Simulation summary

When Mg2RuH6 (Fm-3m) is calculated with full matrix elements in PBEsol, on HSE06's bands, the hole mobility calculated with full matrix elements is 0 cm2/V·s.